Simulation summary

Compound, Space group, Method, Result
orthorhombic sodium germanate (Na₂GeO₃), "Cmc2₁, orthorhombic", r2SCAN meta-GGA, cell volume 329.8 Å³; number of formula units Z 4; volume per atom 13.74 Å³
trigonal Cu₂InLaO₄, "P3̄m1, trigonal", GGA-PBEsol, unit cell volume 127.1 Å³; number of atoms in the cell 8; volume per atom 15.89 Å³
cubic ZnLi₃, "Fm3̄m, cubic", GGA-PBE, unit cell volume (16 atoms) 264.6 Å³
trigonal Rh₄Ru₇Li, "P3m1, trigonal", GGA-PBEsol, unit cell volume 160.6 Å³; number of formula units Z 1
monoclinic Ti₅Te₈, "C2/m, monoclinic", r2SCAN meta-GGA, volume of the unit cell 677.9 Å³; number of formula units Z 2
monoclinic Bi₃PtNi, "P2₁/m, monoclinic", SG4, cell volume V (Z = 2) 226.4 Å³
CeCr2Si2N, P4/mmm, GGA-PBE, unit cell volume 83.22 Å³; number of formula units Z 1; volume per atom 13.87 Å³
Rb2TeO2F4, C2/m, r2SCAN meta-GGA, volume of the unit cell (Z = 2) 304.2 Å³
MnSnO2(OH)2, Pc, r2SCAN+rVV10, unit-cell volume (16 atoms) 167.4 Å³
NpCo2Ge2, I4/mmm, r2SCAN meta-GGA, unit cell volume 162.5 Å³; number of formula units Z 2
Ti3AlO, Cmcm, r2SCAN meta-GGA, cell volume 274.0 Å³; number of atoms in the cell 20; volume per atom 13.70 Å³
cubic cesium lithium tungstate (CsLiWO₄), "F4̄3m, cubic", GGA-PBE, volume of the conventional unit cell (28 atoms) 626.1 Å³